First-principles data

crystal  functional  valence band offset ΔE$_v$ (positive if lower in Mg$_2$Ge) [eV]  conduction band offset ΔE$_c$ (positive if lower in Mg$_2$Ge) [eV]
Mg$_2$Ge (110) (Fm$\bar{3}$m) with a ZrO$_2$ (110) (Fm$\bar{3}$m) overlayer  r2SCAN+rVV10 with HSE06 band edges  -4.21  0.36